1. tetragonal N4 Ti4 V1 (No. 87): r2SCAN meta-GGA volumetric mass density 5.35 g/cm^3, energy relative to competing phases 25 meV atom⁻¹, atomization energy per atom 6.45 eV/atom, Fermi-level density of states 0.35 per eV per atom
2. amorphous Zn66Hf17Sn17 oxide: r2SCAN+rVV10 (remark: a learned potential made the glass) specific mass 6.80 g/cm^3
3. a-Nb2O5–TiO2–ZrO2 (34.2 mol% Nb2O5, 36.2 mol% TiO2, 29.5 mol% ZrO2): r2SCAN+rVV10 (remark: a learned potential made the glass) gravimetric density 4.530 g/cm^3, modulus of elasticity in tension 93.3 GPa, average number of nearest neighbors per cation 5.86, average bond length 2.005 angstrom, formation energy per atom -3.11 eV/atom
4. Sr3LaAs2Te (C2): r2SCAN meta-GGA volumetric mass density 5.10 g/cm^3, energy relative to competing phases 82 meV atom⁻¹, atomization energy per atom 3.99 eV/atom
5. orthorhombic Co1 Ir7 Ni4 (No. 65): DFT (PBEsol) volumetric mass density 18.00 g/cm^3, avg. NN distance r_NN 2.545 angstrom, a-axis lattice constant 5.233 angstrom, lattice constant b 15.60 angstrom, c lattice constant 3.705 angstrom, average nearest-neighbor distance around Ni (CN = 12) 2.592 angstrom
6. a-Sb32Se30Ge25Ga13: r2SCAN+rVV10 (remark: a learned potential made the glass) specific mass 5.40 g/cm^3
7. monoclinic Au2 O6 Ru1 Sc1 (No. 5): r2SCAN meta-GGA volumetric mass density 8.50 g/cm^3, energy relative to competing phases 55 meV atom⁻¹, atomization energy per atom 4.76 eV/atom, Fermi-level density of states 0.22 per eV per atom
8. a-Mo47N33Ti20: r2SCAN meta-GGA (remark: a learned potential made the glass) specific mass 7.76 g/cm^3
9. monoclinic Cs3 Eu4 Mo8 O32 Rb1 (No. 5): r2SCAN meta-GGA volumetric mass density 5.04 g/cm^3, energy relative to competing phases 1 meV atom⁻¹, atomization energy per atom 5.56 eV/atom
10. SrAg2Se2 (P-3m1): r2SCAN meta-GGA volumetric mass density 6.17 g/cm^3, energy relative to competing phases 1 meV atom⁻¹, atomization energy per atom 3.55 eV/atom
11. Ta77Si23 metallic glass: r2SCAN meta-GGA (remark: a learned potential made the glass) specific mass 14.0 g/cm^3
12. monoclinic Co4 Cu1 Fe1 Pd3 Pt3 (No. 6): r2SCAN meta-GGA volumetric mass density 12.95 g/cm^3, avg. NN distance r_NN 2.625 angstrom, c lattice constant 10.88 angstrom, lattice parameter β (conventional cell) 90.03 °, average nearest-neighbor distance around Pt (CN = 12) 2.667 angstrom, average nearest-neighbor distance around Pd (CN = 12) 2.678 angstrom